Calculated properties

* SnBrI₃ [#4]: rVV10 shortest distance from Br to its first shell of neighbours 2.528 Å, longest distance from Br to its first shell of neighbours 2.528 Å
* GaN with an a-Al₀.₇Be₀.₃O₁.₁₆N₀.₁₃ overlayer: r²SCAN with hybrid band edges (remark: a learned potential made the glass; this method failed a lab check: barrier for electrons) electron barrier 2.421 eV
* WSe2 [P-6m2]: r²SCAN and r²SCAN+rVV10 (remark: signs depend on the cell's orientation) Pockels coefficient (r22) -0.15 pm/V
* SrReN₃ [#15]: HSE06 calculated least direct gap 3.08 eV, calculated band gap with spin-orbit coupling 2.96 eV
* Y₂AuGe₃ [#69]: r2SCAN electrons per atom (filled shells, Y 4d) 2.2, band centre from the Fermi level (filled shells, Y 4d) -2.71 eV, electrons per atom (filled shells, Au 5d) 9.5, band centre from the Fermi level (filled shells, Au 5d) -6.04 eV, electrons per atom (filled shells, Ge 4s) 1.3, band centre from the Fermi level (filled shells, Ge 4s) -9.87 eV
* Hf₂SiGe [#123]: PBEsol density of states within about 0.4 eV of the Fermi level 0.285 states/eV per atom, shear modulus (Hill average) 45.09 GPa, Young's modulus (Hill average) 121.0 GPa, energy of mixing from HfSi and HfGe in the Fm-3m structure 2.072 meV/atom, Poisson's ratio (Hill average) 0.341, longitudinal speed of sound in a polycrystal 4.334 km/s
* MgZnSnF₆ [#149], (101̄0) slab, outermost layer half a layer of SnF₂, subsurface Mg and, on the other side, outermost layer half a layer of SnF₂, subsurface Zn: r2SCAN mean surface energy 0.47 J/m², mean tensile surface stress averaged over directions 0.2 N/m
* SrMnSnBr₆ [#163]: r²SCAN + spin-orbit coupling magnetic anisotropy constant -0.035 MJ/m³, magnetic anisotropy energy -0.063 meV per magnetic atom
* La₄RuIr [#65], (100) slab, slab thickness = 9.4 Å: r2SCAN work function 2.56 eV
* TaNb₂C₂ [#166]: r2SCAN states at the Fermi level per eV per atom of its element (Ta 5d) 0.22, states at the Fermi level per eV per atom of its element (Nb 4d) 0.51, states at the Fermi level per eV per atom of its element (C 2p) 0.14
* TlPbAlF₆ [#74]: r2SCAN quadrupole coupling size (Al) 9.03 MHz, highest NQR line (Al) 2.71 MHz
* hexagonal Hf (101̄0)/orthorhombic ScAlN₂ (010) [wurtzite (10-10)]: r²SCAN+rVV10 (remark: this method failed a lab check: work of separation) work of separation 3.83 J/m²